First-principles data

r2SCAN+rVV10 predicts that CBi2 (#164) has a magnetization M of 0.00 μB/atom.
r2SCAN+U+rVV10 predicts that Mn(NH2SO3)2·4H2O (#14) has an effective mass of holes in the b direction of 5.9 m_e and a hole effective mass along the a axis of 8.2 m_e.